KCuZrSe3 (space group Cmcm), interstitial Se, in the growth that favours it most
functional: r2SCAN with HSE06 band edges
formation energy with Fermi level at valence band top (charge 0): 1.54 eV

RbBS₃ (space group P2₁/c), boron vacancy defect, growth conditions giving the lowest defect formation energy
functional: r2SCAN with HSE06 band edges
remark: further charges may be stable
formation energy with Fermi level at valence band top (charge +1): 0.95 eV
formation energy with Fermi level at valence band top (charge 0): 1.62 eV
formation energy with Fermi level at valence band top (charge -1): 2.65 eV
formation energy with Fermi level at valence band top (charge -2): 5.10 eV
formation energy with Fermi level at valence band top (charge -3): 7.73 eV

sulvanite copper niobium sulfide, titanium incorporated on the niobium sublattice, growth conditions giving the lowest defect formation energy
functional: r2SCAN with HSE06 band edges
formation energy with Fermi level at valence band top (charge 0): 0.72 eV
formation energy with Fermi level at valence band top (charge -1): 1.01 eV

ErMoO₄F (space group P2₁/c), hydrogen in an interstitial position, growth conditions giving the lowest defect formation energy
functional: r2SCAN with HSE06 band edges
formation energy with Fermi level at valence band top (charge +1): -2.68 eV
formation energy with Fermi level at valence band top (charge 0): 1.13 eV
formation energy with Fermi level at valence band top (charge -1): 6.58 eV

BaZnF4 (space group Cmc21), interstitial F, in the growth that favours it most
functional: r2SCAN with HSE06 band edges
formation energy with Fermi level at valence band top (charge 0): 1.63 eV
formation energy with Fermi level at valence band top (charge -1): 3.07 eV

Sr₃W₂O₉ (space group C2/c), vanadium incorporated on the tungsten sublattice, growth conditions giving the lowest defect formation energy
functional: r2SCAN with HSE06 band edges
remark: further charges may be stable
formation energy with Fermi level at valence band top (charge +3): -1.02 eV
formation energy with Fermi level at valence band top (charge +2): -0.36 eV
formation energy with Fermi level at valence band top (charge +1): 0.60 eV
formation energy with Fermi level at valence band top (charge 0): 1.80 eV
formation energy with Fermi level at valence band top (charge -1): 2.98 eV
formation energy with Fermi level at valence band top (charge -2): 6.70 eV

α-quartz-type GaAsO4 (space group P3121), As on Ga's site, in the growth that favours it most
functional: r2SCAN with HSE06 band edges
remark: further charges may be stable
formation energy with Fermi level at valence band top (charge +2): -4.36 eV
formation energy with Fermi level at valence band top (charge +1): -1.37 eV
formation energy with Fermi level at valence band top (charge 0): 0.93 eV

YBiSe₃ (space group P2₁/m), nitrogen incorporated on the selenium sublattice, 2e (0.98, 0.25, 0.66), under optimal growth conditions for forming this defect
functional: r2SCAN+rVV10 with HSE06 band edges
remark: further charges may be stable
formation energy with Fermi level at valence band top (charge +1): 2.90 eV
formation energy with Fermi level at valence band top (charge -1): 3.07 eV

lanthanum diarsenide (space group Cc), germanium incorporated on the arsenic sublattice, Wyckoff site 4a, (x, y, z) = (0.31, 0.03, 0.68), atomic chemical potentials minimizing the defect formation energy
functional: r2SCAN with HSE06 band edges
formation energy with Fermi level at valence band top (charge -1): 1.45 eV

Ag₂ZnSiS₄ (space group Pc), zinc-on-silicon antisite, growth conditions giving the lowest defect formation energy
functional: r2SCAN with HSE06 band edges
formation energy with Fermi level at valence band top (charge 0): 2.26 eV
formation energy with Fermi level at valence band top (charge -2): 4.07 eV

Zn₂GaPN₄ (space group I4̄), europium incorporated on the zinc sublattice, 2c site (0, 0.5, 0.25), in equilibrium with the host's decomposition products
functional: r2SCAN with HSE06 band edges
formation energy with Fermi level at valence band top (charge +2): 1.61 eV
formation energy with Fermi level at valence band top (charge +1): 0.98 eV
formation energy with Fermi level at valence band top (charge 0): 2.87 eV

lanthanum fluoride selenide (space group P6₃/mmc), lanthanum vacancy defect, growth conditions giving the lowest defect formation energy
functional: r2SCAN with HSE06 band edges
formation energy with Fermi level at valence band top (charge +3): 3.39 eV
formation energy with Fermi level at valence band top (charge +2): 2.74 eV
formation energy with Fermi level at valence band top (charge +1): 2.84 eV
formation energy with Fermi level at valence band top (charge 0): 4.46 eV
formation energy with Fermi level at valence band top (charge -1): 5.31 eV
formation energy with Fermi level at valence band top (charge -3): 6.75 eV

CaGeSiO₅ (space group C2/c), aluminum incorporated on the silicon sublattice, growth conditions giving the lowest defect formation energy
functional: r2SCAN with HSE06 band edges
remark: further charges may be stable
formation energy with Fermi level at valence band top (charge +1): 2.31 eV
formation energy with Fermi level at valence band top (charge 0): 2.06 eV
formation energy with Fermi level at valence band top (charge -1): 3.48 eV

C6H4N4O3Zn (space group P21/c), N vacancy, site 4e at 0.36 0.02 0.89, in equilibrium with the phases into which the crystal would decompose
functional: r2SCAN+rVV10 with HSE06 band edges
remark: further charges may be stable
formation energy with Fermi level at valence band top (charge +1): -2.91 eV
formation energy with Fermi level at valence band top (charge 0): 0.27 eV
formation energy with Fermi level at valence band top (charge -1): 4.44 eV

Al₅C₃N (space group P6₃/mmc), oxygen incorporated on the nitrogen sublattice, growth conditions giving the lowest defect formation energy
functional: r2SCAN with HSE06 band edges
formation energy with Fermi level at valence band top (charge +1): -1.00 eV
formation energy with Fermi level at valence band top (charge 0): 1.30 eV

La₃YO₆ (space group Ia3̄), yttrium-on-lanthanum antisite, growth conditions giving the lowest defect formation energy
functional: r2SCAN with HSE06 band edges
formation energy with Fermi level at valence band top (charge +1): -0.39 eV
formation energy with Fermi level at valence band top (charge 0): 0.14 eV

K₄BeP₂ (space group R3̄m), phosphorus vacancy defect, growth conditions giving the lowest defect formation energy
functional: r2SCAN+rVV10 with HSE06 band edges
remark: further charges may be stable
formation energy with Fermi level at valence band top (charge +2): 0.57 eV
formation energy with Fermi level at valence band top (charge +1): 0.14 eV

Ag₂SnSeS₂ (space group Cmc2₁), hydrogen in an interstitial position, growth conditions giving the lowest defect formation energy
functional: r2SCAN+rVV10 with HSE06 band edges
remark: further charges may be stable
formation energy with Fermi level at valence band top (charge +1): 0.35 eV
formation energy with Fermi level at valence band top (charge -1): 2.35 eV

ordered Cd₀.₅Zn₀.₅GeP₂ (space group I4̄), indium incorporated on the cadmium sublattice, growth conditions giving the lowest defect formation energy
functional: r2SCAN with HSE06 band edges
formation energy with Fermi level at valence band top (charge +1): -0.78 eV
formation energy with Fermi level at valence band top (charge 0): 1.04 eV

orthorhombic silver indium sulfide, interstitial indium, growth conditions giving the lowest defect formation energy
functional: r2SCAN with HSE06 band edges
remark: further charges may be stable
formation energy with Fermi level at valence band top (charge +1): 1.24 eV
formation energy with Fermi level at valence band top (charge 0): 2.82 eV

SrMg₂N₂ (space group P3̄m1), oxygen incorporated on the nitrogen sublattice, growth conditions giving the lowest defect formation energy
functional: r2SCAN with HSE06 band edges
formation energy with Fermi level at valence band top (charge 0): 1.85 eV

NbRhGe (space group F4̄3m), phosphorus incorporated on the germanium sublattice, growth conditions giving the lowest defect formation energy
functional: r2SCAN with HSE06 band edges
remark: further charges may be stable
formation energy with Fermi level at valence band top (charge +1): -0.21 eV
formation energy with Fermi level at valence band top (charge 0): 1.13 eV